| formula | symmetry | case | functional | remark | result |
|---|---|---|---|---|---|
| glassy Ge33Te40Se27 (at.%) | - | - | r²SCAN+rVV10 | a learned potential made the glass | vibrational specific heat (harmonic, T = 500 K) 0.255 J/(g K); vibrational specific heat (harmonic, T = 600 K) 0.256 J/(g K) |
| C12H15BrN2O2 | P21/m | - | r²SCAN+rVV10 | - | pressure coefficient of the band gap dE_g/dP -49.6 meV/GPa; computed change in band gap per unit volumetric strain 0.65 eV; computed volume deformation potential of the minimum direct band gap 0.61 eV; B 13.0 GPa |
| Cd4 Mg3 Zr1 | P4/mmm | - | r²SCAN | - | unscreened Drude plasma energy 4.75 eV; unscreened plasma energy (minimum over polarisation directions) 4.18 eV; lowest plasmon energy ħω_pl 10.72 eV; plasmonic figure of merit −ε′/ε″ at 633 nm 0.24; solar absorptance at zero transmittance 38 %; light transmittance τv of a 10 nm layer 20 % |
| Mg2Au3Al2 | C2/m | - | r²SCAN | - | N(EF) with SOC 0.32 per eV per atom |
| C14H14CdO8 | P-1 | - | r²SCAN+rVV10 | - | H–O nearest-neighbor distance 0.97 angstrom; H–C nearest-neighbor distance 1.08 angstrom; C–O nearest-neighbor distance 1.24 angstrom; NN C–C separation 1.37 angstrom; Cd–O nearest-neighbor distance 2.28 angstrom |
| RhTe(10-10)/TaP(001) | - | - | r²SCAN+rVV10 | - | minimum distance across the interface d_min 2.41 angstrom; contact potential Vc 0.232 eV |
| P2 S6 Ti1 | R3 | - | r²SCAN+rVV10 | - | number of 3d electrons per titanium atom in filled states 2.6; mean energy of the filled titanium 3d states measured from the valence band edge -2.43 eV; number of 3p electrons per phosphorus atom in filled states 2.9; number of 3p electrons per sulfur atom in filled states 4.5; mean energy of the filled sulfur 3p states measured from the valence band edge -2.40 eV |
| ZrW3Se7Te | P3m1 | - | r²SCAN+D3(BJ) | - | minimum optical phonon frequency ω_min at the Γ point (imaginary modes negative) 13.74 cm-1 |
| As4 Hf2 Ni1 Pd3 Zr1 | Pm | - | HSE06 + SOC | - | largest principal value of the undoped σ/τ tensor at 300 K 34 ×10¹⁸ per Ω m s; largest principal value of the undoped σ/τ tensor at 600 K 38 ×10¹⁸ per Ω m s; largest principal value of the undoped σ/τ tensor at 900 K 44 ×10¹⁸ per Ω m s; σ2/τ (undoped, 300 K) 17 ×10¹⁸ per Ω m s; σ2/τ (undoped, 600 K) 19 ×10¹⁸ per Ω m s; σ2/τ (undoped, 900 K) 21 ×10¹⁸ per Ω m s |
| In1 Ru6 Ta5 | P2/m | - | r²SCAN | - | free-carrier plasma frequency 3.36 eV; square root of the mean-square Fermi velocity 3.28 ×10⁵ m/s; ρλ 15.2 ×10⁻¹⁶ Ω m²; lowest free-carrier plasma energy 2.59 eV; largest principal plasma frequency 4.50 eV; best-axis ρλ 8.77 ×10⁻¹⁶ Ω m² |
| Au2 Ba1 Ga2 Sc1 | P-3m1 | - | HSE06 | - | minimum optical phonon frequency ω_min at the Γ point (imaginary modes negative) 55.68 cm-1 |
| HfSiO4 (hafnium silicate) | I41/amd | Ti_Hf-H_i pair | HSE06 | - | binding energy (Ti_Hf (q = 0) + H_i (q = +1) → (Ti_Hf–H_i) (q = +1), positive means attraction) 0.25 eV; binding energy (Ti_Hf (q = -1) + H_i (q = +1) → (Ti_Hf–H_i) (q = 0), positive means attraction) 0.71 eV; binding energy (Ti_Hf (q = -1) + H_i (q = -1) → (Ti_Hf–H_i) (q = -2), positive means attraction) -0.29 eV; binding energy (Ti_Hf (q = -2) + H_i (q = -1) → (Ti_Hf–H_i) (q = -3), positive means attraction) -0.46 eV |
| Al4SiO8 | C2/m | at 600 K | r²SCAN | - | lattice contribution to the thermal conductivity along a within one grain of size 100 nm 5.7 W/(m K); phonon thermal conductivity in the b direction inside one 100 nm grain 15 W/(m K); κL ∥ c (within one 100 nm grain) 7.2 W/(m K) |
| Al5 In1 P2 Sb4 | Cm | - | WC | - | computed band gap 0.30 eV |
| Ag1 P1 Se1 | Pnma | - | r²SCAN + SOC | The undoped crystal's own electrons and holes change the coefficient by 10 μV/K or more up to 10²⁰ per cm³ at 300 K, up to 10²⁰ at 600 K and up to 10²¹ at 900 K, and the second set's often at heavier doping and lower temperature too. Those values, of which some even have their sign reversed, hang on the overlap, and on giving electrons and holes the same relaxation time. r2SCAN can close a real gap | intrinsic Saa(300 K) 27 uV/K; intrinsic Saa(600 K) 60 uV/K; intrinsic Saa(900 K) 76 uV/K; intrinsic Seebeck coefficient along the b axis at 300 K -40 uV/K; intrinsic Seebeck coefficient along the b axis at 600 K -51 uV/K; intrinsic Seebeck coefficient along the b axis at 900 K -50 uV/K |
| V2C (divanadium carbide) | P-3m1 | - | linear response in r²SCAN | - | electron-phonon coupling constant λ 0.18 |